DFT results

1. Fe2TiGe (space group P4/mmm): r2SCAN volume of the unit cell 54.08 Å³, number of formula units Z 1
2. InAlAsP (space group Pmm2): PBEsol volume of the unit cell (4 atoms) 97.61 Å³, volume per atom 24.40 Å³
3. Na3Fe2S4 (space group P-1): r2SCAN volume of the unit cell 398.3 Å³, number of atoms in the cell 18
4. ScIn3S6 (space group P-4m2): r²SCAN+rVV10 volume of the unit cell 1867 Å³, number of formula units Z 8, volume per atom 23.34 Å³
5. Nb4TeS5 (space group Cm): PBEsol volume of the unit cell 364.8 Å³, number of formula units Z 2
6. Cu2CdIn2Se5 (space group Cm): r2SCAN volume of the unit cell 508.0 Å³, number of formula units Z 2, volume per atom 25.40 Å³
7. ScMgAg (space group P-62m): r2SCAN volume of the unit cell 186.7 Å³, number of formula units Z 3
8. NbIr (space group P21/m): LDA volume of the unit cell 62.14 Å³, number of atoms in the cell 4
9. Ca2CuO2F2 (space group I4/mmm): r2SCAN volume of the unit cell (Z = 2) 173.6 Å³
10. Cd3SSe2 (space group P63mc): PBEsol volume of the unit cell (12 atoms) 323.4 Å³
11. Pt2GeSi (space group P21/m): r2SCAN volume of the unit cell 126.2 Å³, number of formula units Z 2, volume per atom 15.78 Å³
12. MnRh2GaAl3 (space group R3m): r2SCAN volume of the unit cell (hexagonal axes) 310.4 Å³, number of formula units Z 3
13. cinnabar HgTe (space group P3121): r2SCAN volume of the unit cell 196.2 Å³, number of atoms in the cell 6, volume per atom 32.70 Å³
14. MgCd2ZnSe4 (space group R3m): SCAN+rVV10 volume of the unit cell (hexagonal axes) 629.0 Å³, number of formula units Z 3
15. CaPtZn2 (space group P4/mmm): HSE06 volume of the unit cell (Z = 1) 73.93 Å³, volume per atom 18.48 Å³
16. inverse perovskite LiBaF3: PBE+D3 volume of the unit cell 64.83 Å³, number of formula units Z 1